First-principles data

Calculations on HfSb (110) in P2$_1$3, No. 198 (Sb-terminated, with HfSb beneath) with r2SCAN yield an E$_{surf}$ of 1.21 J m⁻².
Calculations on HfSiC$_2$ (010) in Pmc2$_1$, No. 26 (12.4 Å film) with r2SCAN yield an E$_{surf}$ of 2.24 J m⁻².
Calculations on OsSi$_2$S$_2$ (10-1) in P2$_1$/c, No. 14 with r2SCAN yield an E$_{surf}$ of 1.21 J m⁻².
Calculations on the (01-12) face of ZnGeF$_6$ (zinc hexafluorogermanate) in R-3, No. 148 (F-terminated, with 2 F beneath) with r2SCAN yield an E$_{surf}$ of 0.41 J m⁻².
With HSE06, we obtain for Cd$_2$OSe (110) in I-42d, No. 122 (3.9 Å film) an E$_{surf}$ of 0.31 J m⁻².
Calculations on V$_5$B$_6$ (081) in Cmmm, No. 65 with r2SCAN yield an E$_{surf}$ of 3.59 J m⁻².
With r2SCAN, we obtain for the (0001) surface of La5Si3 in P63/mcm an E$_{surf}$ of 0.79 J m⁻².
With r2SCAN, we obtain for the (0001) surface of SrNi2Ge in P63/mmc (another cut, no spin) an E$_{surf}$ of 1.07 J m⁻².
With r2SCAN, we obtain for the (211) surface of PbZrO3 in Imma an E$_{surf}$ of 1.01 J m⁻².
Calculations on the (100) face of C (carbon) in Immm, No. 71 with r²SCAN+rVV10 yield an E$_{surf}$ of 0.11 J m⁻². As measured, C (graphite, P63/mmc) has a mean surface energy of 0.11 J/m² (powder).
With r²SCAN+rVV10, we obtain for the (0001) surface of Ge2SeS in R3m an E$_{surf}$ of 0.15 J m⁻².
Calculations on the (11-20) surface of Ge3N4 in P31c with r2SCAN (remark: may be polar) yield an E$_{surf}$ of 2.07 J m⁻².
Calculations on the (211) surface of AgGaTe2 in I-42d with r²SCAN+rVV10 yield an E$_{surf}$ of 0.50 J m⁻².
With r2SCAN, we obtain for AsPO$_5$ (011) in P2$_1$2$_1$2$_1$, No. 19 (O-terminated, with O, P and 2 O beneath) an E$_{surf}$ of 1.36 J m⁻².
Calculations on CdIn$_2$GeN$_4$ (110) in I-42m, No. 121 with r2SCAN yield an E$_{surf}$ of 1.59 J m⁻².
With r2SCAN, we obtain for Mn$_5$Co$_6$Al (100) in Cmmm, No. 65 an E$_{surf}$ of 2.41 J m⁻².